DFT results

Calculations on hole carriers in villiaumite (NaF) with HSE06 + SOC (remark: The holes are so heavy that they may hop rather than move in bands, which the calculation assumes) yield a highest power factor over relaxation time (300 K) of 17 ×10¹⁰ W/(m K² s), a highest power factor over relaxation time (600 K) of 36 ×10¹⁰ W/(m K² s) and a highest power factor over relaxation time (900 K) of 45 ×10¹⁰ W/(m K² s). Calculations on Na2Mn2Cl3F3 [R32, no. 155] with r2SCAN+U yield an energy above hull of 41 meV/atom and a density of 2.93 g/cm³.